Calculated properties

SnIn2Au3 [Immm] was studied in r²SCAN, where its calculated band gap including spin-orbit coupling equals 0.00 eV.
Pu2RbF8 [C2/m] was studied in r²SCAN, where its calculated band gap including spin-orbit coupling equals 0.00 eV.
Within HSE06, a configurationally random alloy of (SbxBi1−x)2Se3 (x = 0.125) [Pnma] is found to have a calculated band gap including spin-orbit coupling of 1.05 eV, a calculated bowing parameter b of the energy gap of 0.24 eV and an optical bowing coefficient including spin–orbit interaction of 0.40 eV.
Within r²SCAN, Sr3Pt2Ga9 [Immm] is found to have a calculated band gap including spin-orbit coupling of 0.00 eV.
AlAuPdZr [P63mc] was studied in r²SCAN, where its calculated band gap including spin-orbit coupling equals 0.00 eV.
Within HSE06, Ti7Ge16OsO48 [P2] is found to have a calculated band gap including spin-orbit coupling of 1.96 eV, a ρ of 4.39 g/cm3 and an E_compound − E_competing phases of 39 meV per atom.
Within HSE06, Pd2BiSe3 [P-3m1] is found to have a calculated band gap including spin-orbit coupling of 0.00 eV.
Within r²SCAN, Rh6WTi [P-6m2] is found to have a calculated band gap including spin-orbit coupling of 0.00 eV.
Within HSE06, K2SbAs [Amm2] is found to have a calculated band gap including spin-orbit coupling of 0.00 eV.
PbHgMnO4 [Imma] was studied in r2SCAN+U, where its calculated band gap including spin-orbit coupling equals 0.00 eV.
InAu2Ba [P63/mmc] was studied in r²SCAN, where its calculated band gap including spin-orbit coupling equals 0.00 eV.
Within HSE06, zirconium ditelluride (ZrTe2) [R-3m] is found to have a calculated band gap including spin-orbit coupling of 0.00 eV.
Within r2SCAN+rVV10, Rb4LuSbCl12 [P4/mmm] is found to have a calculated band gap including spin-orbit coupling of 1.48 eV.
Within r²SCAN, Sn3Pd3Mg [R-3] is found to have a calculated band gap including spin-orbit coupling of 0.00 eV.
Within r²SCAN, BiRuSc2 [P4/mmm] is found to have a calculated band gap including spin-orbit coupling of 0.00 eV.
GaAu3Cu4 [Immm] was studied in r²SCAN, where its calculated band gap including spin-orbit coupling equals 0.00 eV.
Within r²SCAN, Sc4InSnC2 [P-6m2] is found to have a calculated band gap including spin-orbit coupling of 0.00 eV.
Within r²SCAN, SnRh5LaP2 [P4/mmm] is found to have a calculated band gap including spin-orbit coupling of 0.00 eV.
Zr2CBi [R-3m] was studied in r²SCAN, where its calculated band gap including spin-orbit coupling equals 0.00 eV.
Ga3Au5Sr2 [Ibam] was studied in r²SCAN, where its calculated band gap including spin-orbit coupling equals 0.00 eV.
ZnY6Te3S2 [C2/m] was studied in HSE06, where its calculated band gap including spin-orbit coupling equals 0.00 eV.
Pt4Sr3Ge4 [Immm] was studied in r²SCAN, where its calculated band gap including spin-orbit coupling equals 0.00 eV.
Within r²SCAN, Ag6Zn5Sn [P2/m] is found to have a calculated band gap including spin-orbit coupling of 0.00 eV.
Within r²SCAN, Pt2HfCa [P4/mmm] is found to have a calculated band gap including spin-orbit coupling of 0.00 eV.